tetragonal Au2BaS2 (I41/amd), temperature: 600, bands: hse06, carriers: holes, doping: 19 by phonons at Γ and the response to a field (r2SCAN+rVV10) => static relative permittivity supplied to AMSET 13.1, effective polar optical phonon energy ħω_po 11 meV
rhombohedral AlGaSb2 (R3m), temperature: 300, carriers: holes, doping: 19 by phonons at Γ and the response to a field (r2SCAN+rVV10) => static relative permittivity supplied to AMSET 13.7, effective polar optical phonon energy ħω_po 32 meV
AlWO4 (C2/m) by phonons at Γ and the response to a field (r2SCAN+U) => static relative permittivity supplied to AMSET 20.2, effective polar optical phonon energy ħω_po 82 meV